First-principles data

ZrTe in P-6m2
functional: the RPA on formation and cohesion (on r²SCAN's orbitals)
RPA cohesive energy: 5.14 eV/atom

brownmillerite Sr₂ScGaO₅
functional: the RPA on formation and cohesion (on r²SCAN's orbitals)
RPA cohesive energy: 5.57 eV/atom
E_f (RPA): -3.13 eV/atom